First-principles data

- Sr2Pt4Ga3Sn (P-4m2): r2SCAN bulk modulus 104 GPa
- Fe3B2 (Immm): r2SCAN bulk modulus 219 GPa
- bunsenite (nickel oxide): PET-OMat, Reuss's bound at 300 K, on a structure that the potential relaxed and DFT didn't bulk modulus 177 GPa [measured: bulk modulus = 205 GPa (bunsenite, single crystal, 298 K, adiabatic)]
- CoNi2In3 (P4/mmm): PBEsol bulk modulus 142 GPa
- CoGa3 (P4_2/mnm): r2SCAN bulk modulus 114 GPa
- La3AuSi3 (Imm2): r2SCAN bulk modulus 76 GPa
- GdBi6Ge5SbTe14 (Cm): r2SCAN+rVV10 bulk modulus 30 GPa
- CsRbLi2ZrSe4 (P2): PBEsol bulk modulus 17 GPa